First-principles data

KAlSiO4 (No. 159) by r2SCAN => total magnetic moment per atom 0.00 μB/atom
Zr2Ta3Os3Ir2 (No. 71) by PBE => total magnetic moment per atom 0.00 μB/atom